DFT (r2SCAN) run on Pd3Ge4 (space group C2/m) finished: density ρ = 8.437 g cm⁻³, mean nearest-neighbour (NN) spacing = 2.516 Å, a-axis lattice constant = 12.36 Å, lattice constant b = 3.732 Å, lattice parameter c = 5.234 Å, lattice angle β of the conventional cell = 96.27 deg
DFT (r2SCAN) run on Pd3Zn (space group P4/mmm) finished: density ρ = 11.06 g cm⁻³, energy above the lowest-energy combination of other phases = 15 meV atom⁻¹, E_coh = 3.79 eV atom⁻¹, DOS at E_F = 0.46 per eV per atom
DFT (r2SCAN) run on Zr6C5 (space group C2/m) finished: density ρ = 6.42 g cm⁻³, E_coh = 7.49 eV atom⁻¹, DOS at E_F = 0.324 per eV per atom
r2SCAN+rVV10 run on barium zirconium borate (BaZr(BO3)2) (space group R-3c) finished: density ρ = 4.43 g cm⁻³, energy above the lowest-energy combination of other phases = -10 meV atom⁻¹, E_coh = 7.01 eV atom⁻¹
DFT (r2SCAN) run on barium acetylide (BaC2) (space group I-4m2) finished: density ρ = 3.32 g cm⁻³, energy above the lowest-energy combination of other phases = 266 meV atom⁻¹, E_coh = 5.63 eV atom⁻¹ [observed: BaC2 (tetragonal, I4/mmm): density 3.895 g/cm³ (X-ray)]
DFT (r2SCAN) run on ScTi4C4O (space group I4/m) finished: density ρ = 4.78 g cm⁻³, energy above the lowest-energy combination of other phases = 43 meV atom⁻¹, E_coh = 7.02 eV atom⁻¹, DOS at E_F = 0.19 per eV per atom
DFT-LDA run on Ru7B3 (space group P63mc) finished: density ρ = 11.18 g cm⁻³, energy above the lowest-energy combination of other phases = 83 meV atom⁻¹, DOS at E_F = 0.83 per eV per atom [observed: density 10.789 g/cm³ (X-ray)]
DFT (r2SCAN) run on cubic dicalcium germanide finished: density ρ = 2.75 g cm⁻³, energy above the lowest-energy combination of other phases = -75 meV atom⁻¹, E_coh = 3.41 eV atom⁻¹
DFT (r2SCAN) run on VMnCoGa (space group F-43m) finished: density ρ = 7.93 g cm⁻³, energy above the lowest-energy combination of other phases = 121 meV atom⁻¹, E_coh = 4.06 eV atom⁻¹, DOS at E_F = 0.44 per eV per atom
HSE06+D3 run on LuInCl6 (space group C2/m) finished: density ρ = 3.594 g cm⁻³, mean nearest-neighbour (NN) spacing = 2.547 Å, a-axis lattice constant = 12.50 Å, lattice constant b = 11.42 Å, lattice parameter c = 6.613 Å, lattice angle β of the conventional cell = 100.3 deg
DFT (r2SCAN) run on Cd5S4Te (space group R3m) finished: density ρ = 4.998 g cm⁻³, mean nearest-neighbour (NN) spacing = 2.570 Å, a-axis lattice constant = 4.250 Å, lattice parameter c = 52.11 Å, mean bond length between the Cd site and its 4 nearest neighbours = 2.608 Å
DFT (r2SCAN) run on Ti3PtN (space group R-3c) finished: density ρ = 8.60 g cm⁻³, energy above the lowest-energy combination of other phases = -46 meV atom⁻¹, E_coh = 6.26 eV atom⁻¹, DOS at E_F = 0.54 per eV per atom
DFT (r2SCAN) run on Ca5Bi6NiO12Cl6 (space group Pm) finished: density ρ = 5.67 g cm⁻³, energy above the lowest-energy combination of other phases = 37 meV atom⁻¹, E_coh = 4.40 eV atom⁻¹
DFT (r2SCAN) run on ZrAuGe2 (space group P4/nmm) finished: density ρ = 9.92 g cm⁻³
r2SCAN+rVV10 run on PtSe (space group R-3m) finished: density ρ = 11.58 g cm⁻³, energy above the lowest-energy combination of other phases = 65 meV atom⁻¹, E_coh = 4.73 eV atom⁻¹, DOS at E_F = 0.51 per eV per atom
DFT (r2SCAN) run on cobalt monohydride (CoH) (space group Fm-3m) finished: density ρ = 7.42 g cm⁻³, E_coh = 3.45 eV atom⁻¹